Simulation summary

DFT (r2SCAN) run on orthorhombic TiRu3O8 (space group Immm) (remark: the magnetic order is undecided) finished: net magnetisation = 0.00 μB per formula unit
DFT (r2SCAN) run on tetragonal LiLuTl2 (space group P4/mmm) (remark: the magnetic order is undecided) finished: magnetic moment per formula unit = 0.22 μB
DFT (r2SCAN) run on orthorhombic Ba2SiS4 (barium thiosilicate) (space group Pnma) finished: total magnetic moment = 0.00 μB/formula unit
DFT (r2SCAN) run on rhombohedral TiBiRu2O6 (space group R3) (remark: another spin order may be lower) finished: total magnetic moment per formula unit = 1.0 μB
DFT (r2SCAN) run on orthorhombic Mn6Rh5Pd (space group Cmmm) finished: total magnetic moment = 0.00 μB per formula unit
DFT-PBE run on CrB-type vanadium monoboride finished: net magnetic moment = 0.00 μB/formula unit
r2SCAN+rVV10 run on Rb2I3Br (space group Cmcm) finished: net moment per formula unit = 0.00 μB
DFT-PBEsol run on trigonal Fe3Pt2Ni5 (space group P3m1) (remark: another spin order may be lower) finished: magnetic moment per formula unit = 11.70 μB
r2SCAN+rVV10 run on tetragonal OsO2Br2 (space group I4/mmm) finished: net magnetic moment = 0.00 μB/formula unit
DFT (r2SCAN) run on marcasite-type osmium diphosphide (space group Pnnm) finished: net moment per formula unit = 0.00 μB
DFT (r2SCAN) run on tetragonal Ac2O2Te (space group I4/mmm) finished: net magnetisation = 0.00 μB per formula unit
DFT (r2SCAN) run on tetragonal Zr2V6Sb9 (space group P4/nmm) finished: total spin moment per formula unit = 0.00 μB
rev-vdW-DF2 run on monoclinic PbSc2Br6Cl2 (space group P2) finished: net magnetisation per formula unit = 0.00 Bohr magnetons
r2SCAN+rVV10 run on triclinic Re2Se3S (space group P-1) finished: total magnetic moment per formula unit = 0.00 μB
DFT (r2SCAN) run on cubic ScCoPtGa (space group F-43m) (remark: other calculations of this phase find no net moment) finished: net magnetisation per formula unit = 1.06 Bohr magnetons
DFT (r2SCAN) run on rhombohedral Ba6PdPt (space group R-3) (remark: the magnetic order is undecided) finished: magnetic moment = 0.00 μB/formula unit
hybrid DFT (HSE06) run on Ru6Cd5P (space group Immm) (remark: another spin order may be lower) finished: magnetic moment per formula unit = 5.44 μB
WC run on VCd3 (space group I4/mmm) (remark: another spin order may be lower) finished: magnetic moment = 3.23 μB per formula unit
DFT (r2SCAN) run on TiMnSn (space group P63/mmc) finished: total magnetic moment per formula unit = 2.05 μB
DFT-PBE run on Fe3Pt6Ni2Ag (space group C2/m) (remark: another spin order may be lower) finished: total magnetic moment per formula unit = 13.49 μB
DFT (r2SCAN) run on tetragonal ThNi2Si2 (space group I4/mmm) finished: magnetic moment = 0.00 μB/formula unit
DFT (r2SCAN) run on monoclinic ScGeO2(BO3) (space group P21/c) finished: magnetic moment = 0.00 μB per formula unit
HSE06+D3 run on 2H-tin(IV) sulfide (space group P-3m1) finished: total magnetic moment = 0.00 μB per formula unit
r2SCANh run on triclinic CoTe7S7O29(SO3) (space group P1) (remark: the magnetic order is undecided) finished: net moment per formula unit = 3.00 μB